Computed values

GaGeSb (space group P-3m1); r2SCAN+rVV10; unit cell volume 159.8 Å³; number of formula units Z 2
Al5N4As (space group R-3m); r2SCAN meta-GGA; volume of the conventional unit cell (hexagonal axes) 307.4 Å³; number of atoms in the cell 30; volume per atom 10.25 Å³
Cu3I3N2 (space group Pmma); r2SCAN meta-GGA; volume of the conventional unit cell 414.4 Å³; number of atoms in the cell 16
La2MgS4 (space group I-42d); r2SCAN+rVV10; unit cell volume (28 atoms) 634.8 Å³